1. NiFeVO4 [Imma]: r²SCAN+U volume of the unit cell 291.8 Å³, number of formula units Z 4
2. α-Al3Y: r2SCAN meta-GGA cell volume 157.0 Å³, number of atoms in the cell 8
3. K2NaN9 [C2/m]: AM05 unit-cell volume (Z = 2) 457.8 Å³
4. hexagonal B6MoSc2 [P6/mmm]: DFT-LDA unit cell volume 80.25 Å³, number of formula units Z 1, volume per atom 8.916 Å³